r2SCAN+U gives ZnV3O8 [Iba2] (at 600 K) a 50% quantile of the κ<sub>L</sub>-weighted phonon frequency distribution of 52 cm^-1 and a 90% quantile of the κ<sub>L</sub>-weighted phonon frequency distribution of 295 cm^-1. r²SCAN gives Ti2N [R-3m] (on the lattice of Mo2N) a lowest Γ-point phonon frequency excluding acoustic modes (imaginary reported as negative) of 205.1 cm^-1. r2SCAN+rVV10 gives C<sub>10</sub>H<sub>6</sub>CuN<sub>4</sub>O<sub>4</sub> [P2<sub>1</sub>/c, #14] an energy above the ground-state hull of 232 meV/atom, a cohesive energy of 5.30 eV per atom and a D<sub>calc</sub> of 2.10 g cm⁻³. r²SCAN gives Pt<sub>2</sub>Ni<sub>3</sub>Pb<sub>4</sub> [P3m1, #156] ((0001)-plane biaxial strain: -0.75%) a DOS within ~0.2 eV of E<sub>F</sub> of 0.501 states/eV per atom, an elastic strain energy of 1.367 meV/atom and a mean in-plane stress (negative in compression) of -1.591 GPa.